According to vdW-DF3-opt2, CuTeSe (No. 156) has a cell volume V (3 atoms) of 62.43 Å³. According to r²SCAN, GaTa2V2Se8 (No. 44) has a cell volume V (26 atoms) of 569.1 Å³. At the r²SCAN level, CaSc2HfO6 (R3) shows a cell volume V (hexagonal axes, 30 atoms) of 373.5 Å³ and a volume per atom of 12.45 Å³. At the PET-OMat-S (machine-learned potential) level, HfPt8 (No. 139) shows a cell volume V (18 atoms) of 286.9 Å³ and a volume per atom of 15.94 Å³. At the revPBE+D3 level, Cs2MgGe3Se8 (P212121) shows a cell volume V (Z = 4) of 1679 Å³. At the r2SCAN+rVV10 level, Zr2VAs2 (No. 139) shows a cell volume V of 358.4 Å³ and a number of atoms in the cell of 20. According to r2SCAN+rVV10, Sr2AuP (No. 160) has a cell volume V (hexagonal axes, Z = 3) of 374.2 Å³ and a volume per atom of 31.18 Å³. According to GGA-PBEsol, La4Y2PSb5 (No. 2) has a cell volume V of 368.1 Å³, a number of formula units Z of 1 and a volume per atom of 30.67 Å³. At the r2SCAN+rVV10 level, Zn2TiSnO6 (No. 146) shows a cell volume V (hexagonal axes, Z = 3) of 319.2 Å³. At the r²SCAN level, LaCoAl (No. 62) shows a cell volume V of 232.1 Å³ and a number of atoms in the cell of 12. According to r2SCAN+rVV10, Ba10Tb6O15I8 (No. 47) has a cell volume V of 1079 Å³ and a number of formula units Z of 1. At the MACE-MPA-0 (machine-learned potential) level, FeNiRh4S8 (No. 216) shows a cell volume V of 914.9 Å³ and a number of atoms in the cell of 56. At the r2SCAN+rVV10 level, Sn(OH)Cl3·3H2O (No. 14) shows a cell volume V of 740.4 Å³ and a number of atoms in the cell of 60. At the r²SCAN level, InAl4N5 (No. 36) shows a cell volume V of 450.4 Å³, a number of formula units Z of 4 and a volume per atom of 11.26 Å³. According to r2SCAN+rVV10, CsKNaI3 (No. 11) has a cell volume V (Z = 2) of 533.6 Å³ and a volume per atom of 44.47 Å³. At the r²SCAN level, Cd3SnS3Te (No. 38) shows a cell volume V (Z = 2) of 382.1 Å³.